Calculated properties

compound	symmetry	method	reflectance dip wavelength [nm]	dip reflectivity R_dip [%]
Tm3Ir	No. 62	DFT (r2SCAN)	460	42